K3CuNi2F9 (C2/m, no. 12) was studied in r²SCAN+U, where its principal EFG component V_zz at the Cu site equals 29.3 ×10²¹ V/m², its EFG asymmetry (Cu) equals 0.02, its Cu NQCC (absolute value) equals 156 MHz, its position of the highest-frequency peak in the copper NQR spectrum equals 78.0 MHz, its principal EFG component V_zz at the Ni site equals 1.26 ×10²¹ V/m² and its EFG asymmetry (Ni) equals 0.02.
Within r²SCAN, Ba2ThPoO6 (R-3) is found to have a principal EFG component V_zz at the Ba site of 9.89 ×10²¹ V/m², an EFG asymmetry (Ba) of 0.00, a Ba NQCC (absolute value) of 56.4 MHz, a position of the highest-frequency peak in the barium NQR spectrum of 28.2 MHz, a principal EFG component V_zz at the Th site of 17.3 ×10²¹ V/m² and an EFG asymmetry (Th) of 0.00.
CaAg3Sn3 (R-3, no. 148) was studied in r²SCAN, where its principal EFG component V_zz at the Sn site equals 10.0 ×10²¹ V/m² and its EFG asymmetry (Sn) equals 0.80.
Within r²SCAN, Ta2NbCr (P4/mmm, no. 123) is found to have a principal EFG component V_zz at the Ta site of 4.49 ×10²¹ V/m², an EFG asymmetry (Ta) of 0.00, a Ta NQCC (absolute value) of 344 MHz, a position of the highest-frequency peak in the tantalum NQR spectrum of 73.7 MHz, a principal EFG component V_zz at the Nb site of -1.14 ×10²¹ V/m² and an EFG asymmetry (Nb) of 0.00.
Ag4MnSb2S6 (P21/c) was studied in r²SCAN, where its principal EFG component V_zz at the Mn site equals 1.56 ×10²¹ V/m², its EFG asymmetry (Mn) equals 0.72, its Mn NQCC (absolute value) equals 12.5 MHz, its position of the highest-frequency peak in the manganese NQR spectrum equals 3.45 MHz, its principal EFG component V_zz at the Sb site equals -24.4 ×10²¹ V/m² and its EFG asymmetry (Sb) equals 0.18.
Within r²SCAN+rVV10, ordered In0.25Al0.75Sb (P-43m, no. 215) is found to have a principal EFG component V_zz at the In site of 0.00 ×10²¹ V/m², a principal EFG component V_zz at the Al site of -0.37 ×10²¹ V/m², an EFG asymmetry (Al) of 0.00, an Al NQCC (absolute value) of 1.32 MHz, a position of the highest-frequency peak in the aluminum NQR spectrum of 0.395 MHz and a principal EFG component V_zz at the Sb site of 2.73 ×10²¹ V/m².
Within r²SCAN, Ta4WMn (P4/mmm, no. 123) is found to have a principal EFG component V_zz at the W site of 8.38 ×10²¹ V/m², an EFG asymmetry (W) of 0.00, a principal EFG component V_zz at the Mn site of -2.37 ×10²¹ V/m², an EFG asymmetry (Mn) of 0.00, a Mn NQCC (absolute value) of 18.9 MHz and a position of the highest-frequency peak in the manganese NQR spectrum of 5.67 MHz.
C16H16N2OS (P-1) was studied in r²SCAN+rVV10, where its principal EFG component V_zz at the O site equals -15.0 ×10²¹ V/m², its EFG asymmetry (O) equals 0.16, its O NQCC (absolute value) equals 9.27 MHz, its position of the highest-frequency peak in the oxygen NQR spectrum equals 2.77 MHz, its principal EFG component V_zz at the S site equals 20.3 ×10²¹ V/m² and its EFG asymmetry (S) equals 0.94.